Calculated properties

According to r²SCAN, Tl2AlTeI3 (No. 4) has a cell volume (14 atoms) of 582.7 Å³.